{"compound": "C16H20Mo6N6NiO22", "space_group": "P-1, No. 2", "method": "r2SCAN+rVV10", "saturation magnetization [T]": 0.032}